Calculated properties

formula, symmetry, system, method, remark, result
AlZr3C2 MAX phase, P6_3/mmc, T = 600 K, DFT-r2SCAN, -, median free path (heat carriers) 21 nm; median speed (heat carriers) 3.8 km/s; median lifetime (heat carriers) 5.7 ps
hexagonal YGaO3, P63cm, -, Boltzmann equation in r2SCAN, -, "share of the lattice thermal conductivity that is tunnelling between modes at 300 K by the Boltzmann equation in r2SCAN 6.83 %; ratio of the best direction's lattice thermal conductivity to the worst's at 300 K by the Boltzmann equation in r2SCAN 1.54; lattice thermal conductivity in its worst direction at 300 K by the Boltzmann equation in r2SCAN 9.55 W/(m K); mean width of the phonons, as a share of their frequency, at 300 K by the Boltzmann equation in r2SCAN 2.78 %; mean lattice thermal conductivity at 300 K by the Boltzmann equation in r2SCAN 11.27 W/(m K)"
AuBa2, P-3m1, -, SOGGA, -, lowest optical phonon at the zone centre (negative if imaginary) 61.96 cm⁻¹
Al8Au4LaSi, P4mm, -, DFT-r2SCAN, -, "electrons per atom (filled shells, Al 3p) 2.2; band centre from the Fermi level (filled shells, Al 3p) -3.87 eV; electrons per atom (filled shells, Si 3p) 3.0; band centre from the Fermi level (filled shells, Si 3p) -3.51 eV"
β-NaFeO2-type lithium indium diselenide, -, "F(Se) defect, at (0.08, 0.12, 0.37) on Wyckoff site 4a, growth optimized to form this defect", r2SCAN+rVV10 with HSE06 band edges, -, formation energy with Fermi level at valence band top (charge +1) 0.38 eV; formation energy with Fermi level at valence band top (charge 0) 2.12 eV; formation energy with Fermi level at valence band top (charge -1) 3.53 eV; formation energy with Fermi level at valence band top (charge -2) 6.75 eV
V4N, Pm-3m, +1% (110) biaxial strain, LDA (VWN), -, calculated band gap 0.00 eV
AlScMnS4, Imma, -, DFT-r2SCAN, -, nearest neighbours (Al–S) 2.27 Å; nearest neighbours (Mn–S) 2.56 Å; nearest neighbours (Sc–S) 2.57 Å
CsSe3, P-1, -, PET-OMat-S+D3(BJ) (machine-learned potential), -, volume 34.1 Å³/atom
ZrSc4, I4/m, -, rev-vdW-DF2, -, volume 23.3 Å³/atom
TiCoRhGe, F-43m, -, DFT-r2SCAN, -, bulk modulus 200 GPa
EuGa2Se4, Fddd, -, r2SCAN0, -, formation energy -1.32 eV/atom
Sr6Y2Al4O15, C2, "Y on Sr's site, site 2b at 0 0.94 0.5, in the growth that favours it most", r2SCAN with HSE06 band edges, further charges may be stable, formation energy with Fermi level in mid gap -0.92 eV
sillimanite (Al2SiO5), -, -, DFT-r2SCAN, -, nearest neighbours (Si–O) 1.58 Å; nearest neighbours (Al–O) 1.71 Å
baddeleyite-type scandium oxyfluoride, -, T = 600 K, DFT-r2SCAN, -, cubic forces at classical thermal displacements percent of harmonic 19; four phonon percent of heat carrying phonons scattering 14; tunnelling percent of conductivity 20
NiPt2Fe, P4/mmm, -, rMS-RPBEl, -, volume 13.4 Å³/atom
AlSr3N3, P6_3/m, T = 300 K, DFT-r2SCAN, -, median free path (heat carriers) 47 nm; median speed (heat carriers) 2.9 km/s; median lifetime (heat carriers) 15 ps